With rev-vdW-DF2, we obtain for CuGeSb₂Te₅ in P3m1 a cell volume V (Z = 1) of 253.5 Å³ and a volume per atom of 28.17 Å³.
Calculations on Sr₃Cu₂Sc₂O₅S₂ in I4/mmm with r2SCAN meta-GGA yield a cell volume V (Z = 2) of 428.7 Å³ and a volume per atom of 15.31 Å³.